SrSn(PO4)2 in C2/c | r2SCAN meta-GGA | net magnetic moment 0.00 μB/atom
Hf₂CN in P4/mmm, #123 | r2SCAN meta-GGA | net magnetic moment 0.00 μB/atom
Ti₁₀Si₇ in P-31m, #162 | r2SCAN meta-GGA | net magnetic moment 0.00 μB/atom
Y2RuPtC in P4/mmm | r2SCAN meta-GGA | net magnetic moment 0.00 μB/atom